First-principles data

We ran r²SCAN on B₃Ir₃Ru₂ (P-6m2) and found that its volume is 11.3 Å³/atom. We ran r2SCAN + spin-orbit coupling on hole transport in O₃PtZn (R-3) and found that its Seebeck coefficient at 600 K (doping 1e+18 per cm³) is 807 μV/K, its Seebeck coefficient at 600 K (doping 1e+19 per cm³) is 609 μV/K, its Seebeck coefficient at 600 K (doping 1e+20 per cm³) is 411 μV/K and its Seebeck coefficient at 600 K (doping 1e+21 per cm³) is 215 μV/K. We ran PET-OMat-S (machine-learned potential) on Al₄Au₄Ti₃Zr (C2/m) (remark: doubtful: the cell and its end members may not have kept one structure) and found that its energy of mixing from TiAuAl and ZrAuAl in the P63/mmc structure is 6.470 meV/atom. When La₃O₁₀Re₂ (C2/m) is calculated with r²SCAN, the vibrational free energy (50 K) is 62 meV/atom, the vibrational free energy (100 K) is 60 meV/atom, the vibrational free energy (200 K) is 49 meV/atom, the vibrational free energy (298 K) is 31 meV/atom, the vibrational free energy (600 K) is -63 meV/atom and the vibrational free energy (1000 K) is -243 meV/atom. We ran r2SCAN+rVV10 on SnC₆P₂H₁₈Cl₄ (P2₁/c) and found that its energy of formation is -0.42 eV/atom. When Ca₂V₂O₇(001) (P-1) deposited on BaAl₂O₄(0001) (P6₃22) is calculated with r2SCAN+rVV10 with HSE06 band edges, the valence offset (film less substrate) is -0.86 eV and the conduction offset (film less substrate) is -1.99 eV. We ran AM05+SOC on MgSnZn (F-43m) and found that its energy of formation is -0.09 eV/atom. When AlGd₂Rh₃ (R-3m) is calculated with HSE06, the net moment is 2.37 μB/atom. When Al₅Ti₂Y (I4/mmm) is calculated with r²SCAN, the volume is 17.7 Å³/atom. When Ga₂La₃Mg (P4/mmm) is calculated with r²SCAN, the resistivity times mean free path along worst axis is 28.8 ×10⁻¹⁶ Ω m². When CsTiVW7Si18N36 (P-6m2) is calculated with r²SCAN, the energy of formation is -1.14 eV/atom. When B₆BaO (001) (P4/mmm) is calculated with r²SCAN, the surface energy is 1.52 J/m2.